Computed values

r²SCAN+rVV10 run on tetragonal YNbO4 in I41/a finished: magnetic moment per formula unit = 0.00 μB
r²SCAN+U run on PdWO4 in Pnma finished: net magnetic moment = 0.00 μB/formula unit